Calculated properties

Compound & Space group & Theory & Result \\
\hline
Mn2AlGe & I4mm & SevenNet-l3i5 (machine-learned potential) & volume of the conventional unit cell (8 atoms) 112.9 Å³; volume per atom 14.11 Å³ \\
orthorhombic LiBeCl$_3$ & No. 20 & r²SCAN0 & unit cell volume (Z = 4) 428.2 Å³ \\
cubic AgBGe$_4$N$_4$ & No. 215 & r²SCAN & unit cell volume 304.0 Å³; number of formula units Z 1 \\
AlInGa2O6 & R3 & LDA & conventional cell volume (hexagonal axes) 296.4 Å³; number of formula units Z 3; volume per atom 9.881 Å³ \\
tetragonal ZrTaSi$_2$PS & No. 129 & r²SCAN & unit cell volume (12 atoms) 193.8 Å³ \\
La2Mg6Zn3 & P-62m & r²SCAN & unit-cell volume (Z = 1) 267.5 Å³ \\
cubic AuZn$_3$ & No. 221 & rSCAN & volume of the conventional unit cell (Z = 1) 59.43 Å³ \\
cubic Ti$_2$VPt & No. 225 & PBEsol & volume of the conventional unit cell (Z = 4) 234.2 Å³ \\
monoclinic TiNbVO$_6$ & No. 8 & r²SCAN & volume of the unit cell (Z = 4) 390.2 Å³ \\
tetragonal CuTlSe$_2$ & No. 115 & rMS-RPBEl & cell volume V 104.9 Å³; number of atoms in the cell 4 \\
cubic Na$_3$VSe$_4$ & No. 217 & PBE & unit-cell volume (16 atoms) 404.5 Å³ \\
trigonal Ca$_6$N$_3$H$_2$Br & No. 164 & r²SCAN & unit cell volume (Z = 1) 208.9 Å³; volume per atom 17.41 Å³ \\
TaPtNi2 & P4/mmm & OFR2 & unit cell volume (Z = 1) 52.82 Å³ \\
tetragonal Tl$_2$GeS & No. 122 & PBEsol & unit cell volume 477.0 Å³; number of atoms in the cell 16 \\
rhombohedral Gd$_2$Co$_3$Be & No. 166 & r²SCAN & cell volume V (hexagonal axes) 281.9 Å³; number of atoms in the cell 18 \\
monoclinic AgPd$_5$ & No. 12 & MACE-MPA-0 (machine-learned potential) & volume of the unit cell 190.9 Å³; number of atoms in the cell 12 \\
hexagonal CrTa$_3$S$_6$ & No. 182 & r²SCAN+rVV10 & unit cell volume (Z = 2) 345.8 Å³; volume per atom 17.29 Å³ \\
orthorhombic Ge$_2$ZrSiO$_6$ & No. 38 & MACE-MPA-0 (machine-learned potential) & unit cell volume 268.5 Å³; number of formula units Z 2 \\
tetragonal Hf$_4$Pt$_4$AlInSb$_2$ & No. 82 & r²SCAN & volume of the conventional unit cell 500.0 Å³; number of formula units Z 2; volume per atom 20.83 Å³ \\
hexagonal La$_2$Ni$_8$AlGa & No. 187 & PBEsol & cell volume V (12 atoms) 173.3 Å³ \\
trigonal Ru$_4$C & No. 164 & r²SCAN & unit cell volume (20 atoms) 241.2 Å³; volume per atom 12.06 Å³ \\
cubic SrHg & No. 221 & PBE+D3 & volume of the unit cell (Z = 1) 61.83 Å³ \\
Ba2InO3Cl & P4/nmm & PBEsol & cell volume 263.9 Å³; number of formula units Z 2 \\
tetragonal K$_2$PdSnS$_4$ & No. 140 & r²SCAN+rVV10 & unit cell volume (Z = 4) 767.4 Å³ \\